* Ti6CO2 in Pnnm: r²SCAN energy above hull (E_hull) 30 meV/atom, cohesive energy 6.16 eV atom⁻¹, N(EF) 0.71 per eV per atom, Sommerfeld parameter γ from the bare DOS at EF 15.03 mJ/(mol K²), mass density 4.94 g/cm3
* Ga2SnO4 in Ama2, No. 40: a learned potential, harmonic, at constant volume, without any electrons' part, on a structure that the potential relaxed and DFT didn't harmonic heat capacity at 298 K by a learned potential 133.0 J/(mol K)
* La2NiGa10 in I4/mmm: r²SCAN energy above hull (E_hull) 0.0 meV/atom, cohesive energy 3.69 eV atom⁻¹, N(EF) 0.23 per eV per atom, Sommerfeld parameter γ from the bare DOS at EF 7.0 mJ/(mol K²), mass density 6.98 g/cm3
* Ni7In3 in C2/m, No. 12: PBEsol+DMFT electronic specific heat coefficient 19.53 mJ/(mol K²)
* BaVS3, (110) film, about 11 Å thick, with Se for the outermost S: PBEsol+DMFT electronic specific heat coefficient 25.115 mJ/(mol K²)
* Ag3InBr2Cl6 in C2/m, No. 12: r²SCAN+rVV10 energy above hull (E_hull) 30 meV/atom, cohesive energy 2.72 eV atom⁻¹, N(EF) 0.14 per eV per atom, Sommerfeld parameter γ from the bare DOS at EF 4.0 mJ/(mol K²), mass density 4.61 g/cm3
* Y4Nb2Sn3C3 in C2/c, No. 15: r²SCAN energy above hull (E_hull) 82 meV/atom, cohesive energy 5.82 eV atom⁻¹, N(EF) 0.38 per eV per atom, Sommerfeld parameter γ from the bare DOS at EF 10.8 mJ/(mol K²), mass density 6.59 g/cm3, formation enthalpy with spin-orbit coupling -0.661 eV atom⁻¹
* Ag2RhF6 in P42/mnm, No. 136: r²SCAN energy above hull (E_hull) 0.0 meV/atom, cohesive energy 3.37 eV atom⁻¹, N(EF) 0.66 per eV per atom, Sommerfeld parameter γ from the bare DOS at EF 14.04 mJ/(mol K²), mass density 5.38 g/cm3
* YRu2Ga2B in P4/mmm, No. 123: r²SCAN energy above hull (E_hull) 0.0 meV/atom, cohesive energy 5.43 eV atom⁻¹, N(EF) 0.28 per eV per atom, Sommerfeld parameter γ from the bare DOS at EF 4.02 mJ/(mol K²), mass density 7.84 g/cm3
* A15 trichromium silicide (Cr3Si), (111) plane strained biaxially by -2%: PBEsol+DMFT electronic specific heat coefficient 7.660 mJ/(mol K²)
* ReRhCoSi in F-43m, No. 216, using the MnRhCoSi cell parameters: PBEsol+DMFT electronic specific heat coefficient 25.928 mJ/(mol K²)
* a-Si31C39N30 (3.157 g/cc): r²SCAN+rVV10 (remark: a learned potential made the glass) S_vib(300 K) 0.987 k_B per atom, ZPE 128 meV/atom
* amorphous Sb49Te51: r²SCAN+rVV10 (remark: a learned potential made the glass) S_vib(300 K) 6.06 k_B per atom, ZPE 16.8 meV/atom
* Mn3Co4Ge in I4/mmm, No. 139: r²SCAN energy above hull (E_hull) 37 meV/atom, cohesive energy 4.25 eV atom⁻¹, N(EF) 0.63 per eV per atom, Sommerfeld parameter γ from the bare DOS at EF 11.84 mJ/(mol K²), mass density 8.55 g/cm3
* Ni2B in I4/mcm: r²SCAN vibrational contribution to the entropy at 50 K 2.1 J/(mol K), vibrational contribution to the entropy at 100 K 12.6 J/(mol K), vibrational contribution to the entropy at 200 K 39.0 J/(mol K), vibrational contribution to the entropy at 298 K 61.5 J/(mol K), vibrational contribution to the entropy at 600 K 108.3 J/(mol K), vibrational contribution to the entropy at 1000 K 145.5 J/(mol K); vs experiment: standard entropy 66.3 J/(mol K) (tetragonal, 298 K)
* amorphous Ti85Bi10W5 oxide: r²SCAN+rVV10 (remark: a learned potential made the glass) S_vib(300 K) 2.16 k_B per atom, ZPE 72.7 meV/atom